Calculated properties

crystal & space group & case & method & harmonic heat capacity at 298 K by a learned potential [J/(mol K)] \\
\hline
WAsO4 & #12 & - & PET-MAD, harmonic, at constant volume, on a structure that the potential relaxed and DFT didn't & 114.6 \\
YW4B & #59 & - & PET-MAD, harmonic, at constant volume, on a structure that the potential relaxed and DFT didn't & 133.2 \\
BaRh2Zn3 & P6/mmm & - & a learned potential, harmonic, at constant volume, without any electrons' part, on a structure that the potential relaxed and DFT didn't & 144.0 \\
Cd2GaAsS2 & #36 & - & a learned potential, harmonic, at constant volume, on a structure that the potential relaxed and DFT didn't & 138.0 \\
Bi7FeSb24Se48 & #8 & element: Fe & a learned potential, harmonic, at constant volume, without any electrons' part, on a structure that the potential relaxed and DFT didn't & 1936 \\
GdIrO3 & #63 & - & PET-OMat, harmonic, at constant volume, on a structure that the potential relaxed and DFT didn't & 98.5 \\
Nb5TcNi2B6 & Cm & element: Tc & a learned potential, harmonic, at constant volume, without any electrons' part, on a structure that the potential relaxed and DFT didn't & 267 \\
LiMgBi & #216 & - & a learned potential, harmonic, at constant volume, without any electrons' part, on a structure that the potential relaxed and DFT didn't & 69.3 \\